DFT results

Compound & Space group & Case & Functional & Energy to create one oxygen vacancy on a crystal facet [eV] \\
\hline
Na4CoO3 & Cc & - & r2SCAN+U & 3.34 \\
orthorhombic potassium uranium oxide (K$_2$U$_7$O$_{22}$) & Pbam & - & r2SCAN & 2.53 \\
monoclinic iron titanium tin oxide (FeTi$_4$Sn$_3$O$_{16}$) & C2/m & element: O, u: Fe 1.5 & r2SCAN+U with 1.5 eV on Fe & 0.06 \\